DFT results

With HSE06 hybrid DFT, we obtain for hexagonal Nb4TaCN4 in P-6m2 a V/N of 10.8 A^3/atom. Calculations on cubic K2UBr6 (potassium uranium bromide) in Fm-3m with PET-OMat-S (machine-learned potential) yield a V/N of 38.1 A^3/atom.